First-principles data

| compound | symmetry | system | theory | remark | result |
|---|---|---|---|---|---|
| orthorhombic PtK2S2 | Cmc21, orthorhombic | - | r²SCAN+D3(BJ)-ATM | - | lowest ω_opt(Γ) (< 0 if imaginary) 22.24 1/cm; relative permittivity ε_r (electronic contribution, averaged over directions) 4.885; orientationally averaged refractive index in the long-wavelength limit 2.210 |
| hexagonal MoCoN2 | P63/mmc, hexagonal | in the CdMoN2 lattice | HSE | - | lowest ω_opt(Γ) (< 0 if imaginary) 28.84 1/cm |
| tetragonal MoMn2 | I4/mmm, tetragonal | - | r²SCAN | doubtful | lowest ω_opt(Γ) (< 0 if imaginary) 172.1 1/cm |
| tetragonal GaAuMg4 | I422, tetragonal | - | r²SCAN | - | lowest ω_opt(Γ) (< 0 if imaginary) 94.07 1/cm |